Simulation summary

SnTa4O11 (space group P6_322) was studied in DFT-r2SCAN, where its total spin moment equals 0.00 μB per formula unit.
vacancy-ordered double perovskite cesium palladium(IV) bromide was studied in HSEsol, where its total spin moment equals 0.00 μB per formula unit.
Ba3RuO5 (space group P4/mmm) was studied in DFT-r2SCAN (remark: the magnetic order is undecided), where its total spin moment equals 2.01 μB per formula unit.
Within r²SCAN+U, Cu6SnTa6SiO22 (space group R-3) is found to have a total spin moment of 0.00 μB per formula unit.